According to DD-RSH-CAM, the Li_Cd defect in CdMg2S3 [Fdd2, orthorhombic] has a charge-state transition level (+/-) referenced to the VBM of 1.42 eV and a charge-state transition level (+/-) under the CBM of 3.05 eV.
According to r²SCAN with HSE06 band edges, the Va_Er defect in Bi2ClErO4 [P4/mmm, tetragonal] (remark: further charges may be stable; 4f levels left out) has a charge-state transition level (3+/+) referenced to the VBM of 0.22 eV, a charge-state transition level (3+/+) under the CBM of 2.23 eV, a charge-state transition level (+/2-) referenced to the VBM of 0.76 eV, a charge-state transition level (+/2-) under the CBM of 1.69 eV, a charge-state transition level (2-/3-) referenced to the VBM of 1.11 eV and a charge-state transition level (2-/3-) under the CBM of 1.33 eV.
According to r²SCAN+rVV10 with HSE06 band edges, the Er_Cd defect in CdTe (remark: further charges may be stable; 4f levels left out) has a charge-state transition level (+/0) referenced to the VBM of 1.56 eV and a charge-state transition level (+/0) under the CBM of 0.01 eV.
At the r²SCAN level, C on O's site next to Zr on Al's site in α-Al2O3 [R-3c] (remark: C_O–Zr_Al(-2) is lower with its parts further apart; C_O–Zr_Al(-2) has rearranged away from the named sites; the host may rearrange around C_O–Zr_Al(-2); C_O–Zr_Al(-3) has rearranged away from the named sites; the host may rearrange around C_O–Zr_Al(-3)) shows a charge-state transition level (2-/3-) referenced to the VBM of 7.21 eV.
According to HSE, As on Si's site next to Mg on Si's site in alpha-quartz SiO2 [P3221] has a charge-state transition level (0/-) referenced to the VBM of 2.12 eV and a charge-state transition level (0/-) under the CBM of 5.66 eV.
At the r²SCAN+rVV10 with HSE06 band edges level, the Se_Mo defect in 3R-MoSSe shows a charge-state transition level (0/-) referenced to the VBM of 0.59 eV, a charge-state transition level (0/-) under the CBM of 0.79 eV, a charge-state transition level (-/2-) referenced to the VBM of 1.11 eV and a charge-state transition level (-/2-) under the CBM of 0.26 eV.
At the DD-RSH-CAM level, S on N's site in Li(NH3)BH4 [Pnma] shows a charge-state transition level (+/-) referenced to the VBM of 5.71 eV and a charge-state transition level (+/-) under the CBM of 4.44 eV.
According to HSE, Mg vacancy in olivine-type Mg2SiS4 [Pnma] (site 4c at 0.23 0.25 0.49) has a charge-state transition level (0/2-) referenced to the VBM of 1.20 eV and a charge-state transition level (0/2-) under the CBM of 2.82 eV.
At the HSE level, the Ca_Al defect in aluminum-hafnium-oxygen glass (25 at.% Al, 12.5 at.% Hf and 62.5 at.% O) (avg. over sites) (remark: this method failed its lab check; a learned potential made the glass) shows a charge-state transition level (0/-) referenced to the VBM of 1.07 eV and a charge-state transition level (0/-) under the CBM of 4.66 eV.
According to HSE, the Va_Ba defect in Ag2BaS3SeSn [P1, triclinic] has a charge-state transition level (0/-) referenced to the VBM of 0.04 eV, a charge-state transition level (0/-) under the CBM of 1.17 eV, a charge-state transition level (-/2-) referenced to the VBM of 0.17 eV and a charge-state transition level (-/2-) under the CBM of 1.04 eV.
At the DD-RSH-CAM level, the H_i defect in Ba2OTe [P4/nmm, tetragonal] shows a charge-state transition level (+/-) referenced to the VBM of 2.81 eV and a charge-state transition level (+/-) under the CBM of 0.39 eV.
According to HSE, the Li_Cd defect in CdCl3Rb [Pnma, orthorhombic] has a charge-state transition level (+/0) referenced to the VBM of 0.94 eV, a charge-state transition level (+/0) under the CBM of 4.18 eV, a charge-state transition level (0/-) referenced to the VBM of 1.04 eV and a charge-state transition level (0/-) under the CBM of 4.08 eV.
According to HSE, the Va_Rb defect in F6Rb2Th [P-62m, hexagonal] (remark: further charges may be stable) has a charge-state transition level (0/-) referenced to the VBM of 1.14 eV and a charge-state transition level (0/-) under the CBM of 7.59 eV.
According to HSE, the O_N defect in CdCON2H4Cl2 [P-1, triclinic] (2i site at (0.23, 0.84, 0.42)) has a charge-state transition level (+/-) referenced to the VBM of 4.20 eV and a charge-state transition level (+/-) under the CBM of 1.05 eV.
According to r²SCAN, C on O's site next to Ti on Hf's site in monoclinic HfO2 [P21/c] (remark: C_O–Ti_Hf(+6) may not be converged) has a charge-state transition level (6+/4+) referenced to the VBM of 1.29 eV.
At the HSE level, the Va_C defect in 27R-CSi (3a site at (0, 0, 0.25)) shows a charge-state transition level (2+/+) referenced to the VBM of 1.70 eV, a charge-state transition level (2+/+) under the CBM of 1.22 eV, a charge-state transition level (+/0) under the CBM of 1.03 eV, a charge-state transition level (0/-) referenced to the VBM of 2.83 eV, a charge-state transition level (0/-) under the CBM of 0.09 eV and a charge-state transition level (-/2-) referenced to the VBM of 2.86 eV.